First-principles data

formula & space group & method & shortest Zn–Zn distance [Å] & minimum magnesium–zinc bond distance d$_{min}$ [Å] & minimum strontium–zinc bond distance d$_{min}$ [Å] \\
\hline
Zn$_{3}$Mg$_{2}$Sr & Cmcm & r²SCAN & 2.46 & 2.72 & 3.36 \\